Computed values

Task: estimate the PET-OMat-S (machine-learned potential) result for Mg₃CuAl₃Ge₂ (#189).
Answer: unit-cell volume 159.2 Å³ and number of formula units Z 1

Q: What does r2SCAN+rVV10+SOC give for La2Au2AlInGa4 (Pmm2)?
A: The unit cell volume is 209.8 Å³ and the number of formula units Z is 1.

Q: What does PBE+U give for Gd₄CuSn₈ (#25)?
A: The unit cell volume is 339.2 Å³ and the number of formula units Z is 1.

Q: What does DFT-r2SCAN give for NiAg₂Cu₂Ir₂ (#8)?
A: The unit cell volume is 192.8 Å³, the number of formula units Z is 2 and the volume per atom is 13.77 Å³.